First-principles data

Within WC, Ga5PAs4 (space group I-4) is found to have a conventional cell volume of 450.0 Å³ and a number of atoms in the cell of 20.

La2ZnZrO6 (space group Cmc21) was studied in r2SCAN+rVV10, where its unit cell volume equals 559.6 Å³ and its number of atoms in the cell equals 40.

Within PBE+D3, Na3As-type trilithium phosphide is found to have a unit cell volume of 113.3 Å³ and a number of formula units Z of 2.

RuSi2 (space group Fm-3m) was studied in PET-OMat-S (machine-learned potential), where its unit-cell volume (Z = 4) equals 183.1 Å³.

Within DFT (PBE), Pb2GeSi (space group R3m) is found to have a unit-cell volume (hexagonal axes, 12 atoms) of 384.1 Å³.

Within r2SCAN+rVV10, NiPd4In (space group Cmmm) is found to have a conventional cell volume of 177.1 Å³ and a number of formula units Z of 2.

Within DFT (r2SCAN), BiTaO4 (bismuth orthotantalate) (space group Cmc21) is found to have a cell volume V of 333.6 Å³ and a number of atoms in the cell of 24.

stannite-type Cu2HgSnSe4 was studied in DFT (r2SCAN), where its volume of the conventional unit cell (16 atoms) equals 395.4 Å³.

KSnVO4 (space group P213) was studied in r2SCAN+rVV10, where its unit-cell volume (28 atoms) equals 504.0 Å³.

Within WC, LiNbO3 (lithium metaniobate) (space group C2/m) is found to have a volume of the conventional unit cell of 240.2 Å³ and a number of atoms in the cell of 20.

Within DFT (r2SCAN), Sc3Si2N3O4 (space group I-4m2) is found to have a unit cell volume (24 atoms) of 227.3 Å³.

fluorite-type CoSi2 (space group Fm-3m) was studied in DFT (PBEsol), where its volume of the conventional unit cell (Z = 4) equals 149.8 Å³.